Simulation summary

compound	space group	method	remark	result
LuHg3	Cmcm	r2SCAN meta-GGA	-	unit cell volume 361.0 Å³; number of atoms in the cell 16
NbPd17Au7Zn11Al12	P3m1	r2SCAN meta-GGA	-	unit cell volume 706.1 Å³; number of formula units Z 1; volume per atom 14.71 Å³
In2CdGeSe4	I-42m	r2SCAN meta-GGA	-	unit cell volume 436.1 Å³; number of atoms in the cell 16; volume per atom 27.25 Å³
Rb2NaLiZn2O4	Cm	AM05	-	unit cell volume 307.7 Å³; number of formula units Z 2; volume per atom 15.39 Å³
Ca12Au6Al	Im-3	r2SCAN meta-GGA	-	unit cell volume (38 atoms) 1125 Å³
hafnon (hafnium silicate)	-	r2SCAN0	-	unit cell volume 255.2 Å³; number of atoms in the cell 24; volume per atom 10.64 Å³
trigonal Se	P3221	DFT-LDA	doubtful: it relaxed to a cell whose proportions differ from the given one's by over 8%	unit cell volume (3 atoms) 70.65 Å³; volume per atom 23.55 Å³
chalcopyrite BeSiAs2	-	HSE06 hybrid DFT	-	unit cell volume 301.8 Å³; number of formula units Z 4; volume per atom 18.86 Å³
K4MgPu3O12	Im-3m	r2SCAN+U	-	unit cell volume 588.8 Å³; number of atoms in the cell 40
magnesium orthostannate	Pbam	HSE06 hybrid DFT	-	unit cell volume (14 atoms) 154.8 Å³
Ca2Pt3Ga	R-3m	r2SCAN meta-GGA	-	unit cell volume (hexagonal axes, 18 atoms) 333.0 Å³; volume per atom 18.50 Å³
C7H9N	Fdd2	rVV10	-	unit cell volume (136 atoms) 1214 Å³; volume per atom 8.929 Å³
IrGa4Al	I4/mcm	HSE06 hybrid DFT	-	unit cell volume (Z = 4) 400.5 Å³
gamma-copper(I) bromide	F-43m	LDA+U	-	unit cell volume (Z = 4) 172.8 Å³
CaPb3	Pm-3m	DFT-LDA	-	unit cell volume 110.0 Å³; number of atoms in the cell 4
In2GeSe	I-42d	HSEsol	-	unit cell volume (Z = 4) 459.0 Å³